Computed values

Zr2O(AsO4)2 (C2/m), holes by HSE06 + spin-orbit coupling -> thermopower S with 1e+18 carriers/cm³ at 600 K 775 μV/K, thermopower S with 1e+19 carriers/cm³ at 600 K 576 μV/K, thermopower S with 1e+20 carriers/cm³ at 600 K 378 μV/K, thermopower S with 1e+21 carriers/cm³ at 600 K 186 μV/K
Dy2OS2 (P21/c), interstitial Dy by r2SCAN with HSE06 band edges (remark: further charges may be stable; 4f levels left out) -> charge-state transition level (2+/3+) referenced to the VBM 2.17 eV, charge-state transition level (2+/3+) under the CBM 1.37 eV, charge-state transition level (0/2+) referenced to the VBM 2.53 eV, charge-state transition level (0/2+) under the CBM 1.02 eV